Calculated properties

The point defect As_S in gold gallium sulfide (AuGaS2) in #166 (substitution level 1/14) was studied in AM05 (remark: doubtful: it includes the strain energy of another functional's geometry), where its substitution energy equals 1.8 eV.
Within HSE06, amorphous Si91La9 oxynitride with 6% N (remark: a learned potential made the glass) is found to have a calculated Eg including tail states of 5.107 eV.
Cu3V2O8 in P21/c was studied in r²SCAN+U, where its formation energy equals -1.6 eV per atom.
FePt3Al intermetallic in #15 was studied in r²SCAN, where its stiffness coefficient c44 equals 73.6 GPa, its stiffness coefficient c55 equals 77.3 GPa, its stiffness coefficient c66 equals 82.9 GPa, its stiffness coefficient c15 equals 26.5 GPa, its stiffness coefficient c25 equals -38.1 GPa and its stiffness coefficient c35 equals 21.1 GPa.
Within HSE06, the (10-10) surface of YAlCO in P63mc (ending in half a plane of Al2O2 over YC, from the bulk band edges) is found to have a surface electron affinity (EA) of 1.8 eV.
Sc6AsN2S3 in #12 was studied in r²SCAN, where its unscreened free-electron (Drude) plasma energy equals 2.63 eV, its minimum unscreened ħω_p over polarizations equals 2.08 eV, its energy of the lowest-lying plasmon equals 19.12 eV, its solar energy absorption of an opaque layer equals 60 %, its daylight transmittance of a 10 nm film equals 58 % and its bandwidth of hyperbolic dispersion equals 0.09 eV.
bismuth manganese chloride (Bi2MnCl8) in #12 was studied in r²SCAN+U+rVV10, where its Vzz(Bi) equals 11.6 ×10²¹ V/m², its EFG asymmetry (Bi) equals 0.62, its unsigned quadrupole coupling constant (QCC) of Bi equals 119 MHz, its highest nuclear quadrupole resonance frequency of bismuth equals 19.2 MHz, its Vzz(Mn) equals 2.03 ×10²¹ V/m² and its EFG asymmetry (Mn) equals 0.21.
Within r²SCAN, BaPdAuGa2 intermetallic in #129 is found to have a K0 of 69 GPa.
Be5Au deposited on Si(111) was studied in r²SCAN, where its interface energy per unit area equals 0.69 J m-2.
Within r²SCAN+rVV10 with HSE06 band edges, SrO-terminated SrTiO3(001) (cubic perovskite type) with a V(110) overlayer is found to have a ΦBn of 0.04 eV.
C7H7KO6S in #2 was studied in r²SCAN+rVV10 shifted to the HSE06 gap, where its direct optical absorption onset E_onset at 1 μm⁻¹ equals 4.36 eV, its calculated absorption onset energy minus bandgap equals 0.00 eV, its direct optical absorption onset E_onset at 10 μm⁻¹ equals 4.40 eV, its α_dir(589 nm) equals 0.00 per μm and its theoretical maximum power conversion efficiency of a 0.5 μm thick solar cell from direct absorption equals 0.0 %.
Co on In's site in AgCdInSe3 in Cm was studied in r²SCAN+rVV10 with HSE06 band edges, where its ZPL position for electron capture by a center of charge 0 equals 0.55 eV, its Franck-Condon shift dFC for capture of an electron by a center of charge 0 equals 0.12 eV, its photoluminescence peak energy for radiative recombination of a conduction-band electron with the defect in charge state 0 equals 0.43 eV and its spectral width of the emission at T = 300 K (e⁻ capture, initial q = 0) equals 0.19 eV.